| Compound | Space group | Method | Calculated band gap, with any spin-orbit shift, less the depth of the self-trapped hole's level [eV] |
|---|---|---|---|
| AsSeS$_5$ | P1 | derived from HSE06, and from the study of self-trapping (r²SCAN+rVV10, with the carrier's self-interaction removed), with any spin-orbit correction | 2.55 |
| Rb$_{31}$GaB$_2$F$_8$Br$_{24}$Cl$_6$ | R3m | derived from HSE06, and from the study of self-trapping (r²SCAN+rVV10, with the carrier's self-interaction removed), with any spin-orbit correction | 1.65 |